Calculated properties

NaTbSe2 in R-3m, carriers: electrons, per-atom: 0.1; PBEsol; critical temperature for superconductivity at an electron doping concentration of 0.1 per atom: 0.0 K; superconducting transition temperature from anisotropic theory with 0.1 added electrons per atom: 0.0 K; electron-phonon coupling constant λ at a doping of 0.1 electrons per atom: 0.30; Allen-Dynes logarithmic average frequency ωln for n-type doping of 0.1 carriers per atom: 11.3 meV